Computed values

| crystal | symmetry | theory | result |
|---|---|---|---|
| VYB4 | P6/mmm, hexagonal | r2SCAN | lowest zone-centre optic mode frequency (negative when imaginary) 215.0 1/cm; average linear thermal expansion coefficient at 300 K 5.658 ppm/°C; basal-plane linear expansion coefficient α⊥ at 300 K 4.784 ppm/°C; linear expansion coefficient α∥c at 300 K 7.407 ppm/°C; Grüneisen coefficient at a temperature of 300 K 1.335; constant-pressure heat capacity (Cp) at 300 K 97.44 J/(mol K) |
| TaNb2B6 | P6/mmm | r2SCAN | energy above the convex hull 23 meV/atom; E_coh 7.17 eV/atom; density of states at the Fermi level 0.35 per eV per atom; γ_bare 7.47 mJ/(mol K²); mass per unit volume 8.66 g/cm³; DFT+SOC formation energy -0.730 eV/atom |